vdW-DF3-opt1 predicts that CuNiP (space group P4/nmm) has a volume of the unit cell (6 atoms) of 71.72 Å³ and a volume per atom of 11.95 Å³.
MACE-MPA-0 (machine-learned potential) predicts that Ca2Al2O5 (space group Immm) has a unit cell volume of 323.2 Å³, a number of atoms in the cell of 18 and a volume per atom of 17.96 Å³.
RPBE gives TaAg (space group Cmmm) a cell volume V of 73.29 Å³ and a number of atoms in the cell of 4.
GFN1-xTB (tight binding) gives Sn4Ge3Si5 (space group Cm) a conventional cell volume (24 atoms) of 646.2 Å³.
GGA-PBE predicts that SiO2 (silicon(IV) oxide) (space group P21) has a unit cell volume of 188.5 Å³ and a number of atoms in the cell of 12.
r²SCAN+rVV10 gives Ag2Te3 (space group Fdd2) a cell volume V of 1055 Å³ and a number of atoms in the cell of 40.
r²SCAN+U predicts that Mg3Mn2O5 (space group R-3m) has a unit cell volume (hexagonal axes, 30 atoms) of 299.1 Å³ and a volume per atom of 9.970 Å³.
PET-MAD-S 1.6+D3(BJ) (machine-learned potential) gives Zn3CdCl6Br2 (space group P3m1) a volume of the unit cell of 274.0 Å³ and a number of atoms in the cell of 12.